* ordered Mg0.25Hg0.75Te (P-43m), Te on the Hg site: r2SCAN+rVV10 with HSE06 band edges zero phonon line (electron capture at charge +1) 0.46 eV, relaxation energy (electron capture at charge +1) 0.50 eV, mean phonon energy (electron capture at charge +1) 13 meV, classical barrier to nonradiative capture (electron capture at charge +1) 0.00 eV
* Ni3Sb4O6F6 (I-43m), neutral F vacancy, in the fluorine-rich limit: r2SCAN+U change of net moment 1 μB
* Ca7Sb3N2 (Cmmm): r2SCAN plasma frequency 1.92 eV, rms Fermi velocity 3.07 ×10⁵ m/s, resistivity times mean free path 45.4 ×10⁻¹⁶ Ω m², lowest plasma frequency 1.37 eV, highest plasma frequency 2.32 eV, resistivity times mean free path along best axis 31.0 ×10⁻¹⁶ Ω m²
* Sc6Ir5Cu (Cmmm): r2SCAN plasma frequency 3.78 eV, rms Fermi velocity 4.65 ×10⁵ m/s, resistivity times mean free path 17.1 ×10⁻¹⁶ Ω m², lowest plasma frequency 3.28 eV, highest plasma frequency 4.14 eV, resistivity times mean free path along best axis 14.8 ×10⁻¹⁶ Ω m²
* tantalum oxide trifluoride (TaOF3) (Cmcm): r2SCAN+rVV10 field gradient Vzz (Ta) -23.2 ×10²¹ V/m², field gradient's asymmetry (Ta) 0.27, quadrupole coupling size (Ta) 1780 MHz, highest NQR line (Ta) 379 MHz, field gradient Vzz (O) 2.59 ×10²¹ V/m², field gradient's asymmetry (O) 0.47
* SrBi2Ta2O9 (Aea2), (100) surface, ending in half a plane of O over SrBi2Ta2O3, from the bulk band edges: r2SCAN surface ionization energy 7.19 eV
* ordered Sr0.25Ca0.75O (Pm-3m), N replacing O, site 1b, x/a = 0.5, y/b = 0.5, z/c = 0.5: HSE06 transition level above valence band (+1/0) 0.91 eV, transition level below conduction band (+1/0) 4.12 eV, transition level above valence band (0/-1) 2.14 eV, transition level below conduction band (0/-1) 2.89 eV
* dipotassium trimolybdate (K2Mo3O10) (C2/c): r2SCAN (remark: without LO-TO splitting) highest zone-center phonon frequency 987 cm-1
* SnGe (P3m1), +0.75% biaxial strain in the (11-20) plane: PBEsol energy relative to the unstrained cell 1.037 meV/atom, mean in-plane stress, positive in tension 0.812 GPa
* RbAgTiF6 (P312): r2SCAN mean Bader basin volume (Rb) 27.9 Å³, mean Bader basin volume (Ag) 21.7 Å³, mean Bader basin volume (Ti) 6.5 Å³, mean Bader basin volume (F) 16.8 Å³
* cubic caesium tin bromide (Pm-3m), electrons as charge carriers: r2SCAN + SOC (remark: The undoped crystal's own electrons and holes change the coefficient by 10 μV/K or more up to 10¹⁸ per cm³ at 600 K and up to 10¹⁹ at 900 K, and the second set's often at heavier doping and lower temperature too. Those values, of which some even have their sign reversed, hang on the gap, and on giving electrons and holes the same relaxation time. r2SCAN usually makes a gap too narrow. HSE06 gives these bands a gap of 0.34 eV) highest power factor over relaxation time (300 K) 4.5 ×10¹⁰ W/(m K² s), highest power factor over relaxation time (600 K) 19 ×10¹⁰ W/(m K² s), highest power factor over relaxation time (900 K) 43 ×10¹⁰ W/(m K² s)
* Ba2BiInSe5 (Cmc2_1): r2SCAN and r2SCAN+rVV10 largest Pockels coefficient 2.92 pm/V, largest n3r 60.6 pm/V, largest n3r over the permittivity along the field 1.78 pm/V